First-principles data

## P2 Se6 Zr1 [R3], 600 K
r2SCAN+rVV10 results
median free path ℓ of the phonons that carry heat: 17 nm
thermal-conductivity-weighted median phonon group velocity: 1.7 km/s
median lifetime of heat-carrying phonons: 9.4 ps

## GeSnSSe [Cm]
DFT-LDA results
computed energy gap: 0.46 eV

## I2 O1 Sr2 [Ibam], n-type carriers
HSE06 + SOC results
thermopower S with 1e+18 carriers/cm³ at 300 K: -412 uV/K
thermopower S with 1e+19 carriers/cm³ at 300 K: -220 uV/K
thermopower S with 1e+20 carriers/cm³ at 300 K: -82 uV/K

## Cs2 O12 Pu3 Y1 [C2/m]
r2SCAN meta-GGA results
net spin magnetic moment including spin–orbit interaction: 4.73 μB per formula unit

## Au2 Cu5 Pt1 [I4/mmm]
r2SCAN meta-GGA results
remark: metallic, and in good metals electrons carry most of the heat
K/G: 3.32
longitudinal sound velocity: 4.17 km/s
S-wave velocity V$_{S}$: 1.93 km/s
mean sound speed: 2.17 km/s
Θ$_{D}$: 272 K
minimum lattice thermal conductivity: 0.79 W/mK

## FeB-type HfSi [Pnma], wavelength: 633, thickness: 10
r2SCAN, for the best-conducting or the mean polarisation results
remark: above a zero of ε1 at 0.40 eV that is too damped to count
lowest plasmon excitation energy (polarization-averaged or polarized along the best-conducting direction): 19.20 eV

## Li5 O5 Sb1 [C2/m], n-type carriers
HSE06 + SOC results
thermopower S with 1e+18 carriers/cm³ at 300 K: -416 uV/K
thermopower S with 1e+19 carriers/cm³ at 300 K: -224 uV/K
thermopower S with 1e+20 carriers/cm³ at 300 K: -75 uV/K

## C6H11NO2 [P-1]
r2SCAN+rVV10 results
N 2p PDOS per atom integrated over occupied states: 3.9
centre of gravity of the occupied N 2p states with respect to the top of the valence band: -6.77 eV

## Ni1 P5 Ti2 [Pnma]
r2SCAN meta-GGA results
elastic constant C$_{44}$: 105 GPa
elastic constant C$_{55}$: 95.0 GPa
elastic constant C$_{66}$: 120 GPa

## Ag1 In1 Mg5 [P4/mmm]
MACE-MPA-0 (machine-learned potential) results
bulk modulus B$_{0}$: 38 GPa

## Na3 Pu1 S4 [P2/c]
r2SCAN meta-GGA results
total magnetic moment per atom: 0.38 μ_B/atom

## Fe2 Ga1 La1 [Pmma]
r2SCAN meta-GGA results
total magnetic moment per atom: 1.05 μ_B/atom